MACE-MPA-0 (machine-learned potential) run on Cu2MnGaSe4 (I-42m) finished: unit-cell volume (Z = 2) = 362.7 Å³
HSE run on Ag2GaAlS4 (I-4) finished: unit cell volume = 345.1 Å³, number of atoms in the cell = 16, volume per atom = 21.57 Å³